Calculations on Ti6Nb2Al [C2/m, No. 12] with r2SCAN meta-GGA yield an unsigned quadrupole coupling constant (QCC) of Al of 1.68 MHz and a highest nuclear quadrupole resonance frequency of aluminum of 0.463 MHz.
With r2SCAN meta-GGA, we obtain for Ca2Ag3InGa4 [P-4m2, No. 115] an unsigned quadrupole coupling constant (QCC) of In of 75.5 MHz and a highest nuclear quadrupole resonance frequency of indium of 12.6 MHz.
With r²SCAN+U, we obtain for CrTiTaO6 [P-31c, No. 163] an unsigned quadrupole coupling constant (QCC) of Ti of 9.76 MHz, a highest nuclear quadrupole resonance frequency of titanium of 2.09 MHz, a main component Vzz of the EFG tensor at Ta of 16.1 ×10²¹ V/m², an electric field gradient asymmetry η at the tantalum nucleus of 0.00, an unsigned quadrupole coupling constant (QCC) of Ta of 1238 MHz and a highest nuclear quadrupole resonance frequency of tantalum of 265 MHz.
With r2SCAN meta-GGA, we obtain for HfZr9Al2 [P4/mmm] an unsigned quadrupole coupling constant (QCC) of Al of 1.22 MHz and a highest nuclear quadrupole resonance frequency of aluminum of 0.367 MHz.
Calculations on Sc3Mn3Al7Si5 [P63/mmc, No. 194] with r2SCAN meta-GGA yield an unsigned quadrupole coupling constant (QCC) of Mn of 29.0 MHz and a highest nuclear quadrupole resonance frequency of manganese of 8.23 MHz.
With r2SCAN meta-GGA, we obtain for CsNaTcF6 [P-31c] an unsigned quadrupole coupling constant (QCC) of Na of 1.65 MHz, a highest nuclear quadrupole resonance frequency of sodium of 0.824 MHz, a main component Vzz of the EFG tensor at Tc of 0.80 ×10²¹ V/m², an electric field gradient asymmetry η at the technetium nucleus of 0.00, an unsigned quadrupole coupling constant (QCC) of Tc of 2.50 MHz and a highest nuclear quadrupole resonance frequency of technetium of 0.416 MHz.
With r2SCAN meta-GGA, we obtain for Ca2Mn2P2N [C2/m, No. 12] an unsigned quadrupole coupling constant (QCC) of N of 0.626 MHz and a highest nuclear quadrupole resonance frequency of nitrogen of 0.540 MHz.
Calculations on LaRh2As [Cmcm] with r2SCAN meta-GGA yield an unsigned quadrupole coupling constant (QCC) of As of 42.4 MHz and a highest nuclear quadrupole resonance frequency of arsenic of 21.2 MHz.
With r2SCAN meta-GGA, we obtain for CaCu5In [I-4m2, No. 119] an unsigned quadrupole coupling constant (QCC) of In of 58.6 MHz and a highest nuclear quadrupole resonance frequency of indium of 9.77 MHz.
Calculations on Y3NiPd [C2/m] with r2SCAN meta-GGA yield an unsigned quadrupole coupling constant (QCC) of Pd of 142 MHz and a highest nuclear quadrupole resonance frequency of palladium of 42.1 MHz.
Calculations on CsPdAlF6 [Pnma, No. 62] with r2SCAN meta-GGA yield an unsigned quadrupole coupling constant (QCC) of Al of 4.44 MHz and a highest nuclear quadrupole resonance frequency of aluminum of 1.33 MHz.
With r2SCAN meta-GGA, we obtain for BaZnSbF7 [P21/c] an unsigned quadrupole coupling constant (QCC) of Zn of 19.5 MHz, a highest nuclear quadrupole resonance frequency of zinc of 5.76 MHz, a main component Vzz of the EFG tensor at Sb of -22.6 ×10²¹ V/m², an electric field gradient asymmetry η at the antimony nucleus of 0.24, an unsigned quadrupole coupling constant (QCC) of Sb of 296 MHz and a highest nuclear quadrupole resonance frequency of antimony of 87.9 MHz.